According to PBEsol, Li2UO3 [C2/m, No. 12] has an average of the 6 shortest interatomic distances from the O site of 2.256 Å.